At the r2SCAN+rVV10 level, the (105) surface of CsSn2Bi2 (I4/mmm) (remark: perhaps lowered by a distortion) shows a specific surface energy of 0.3 J/m^2.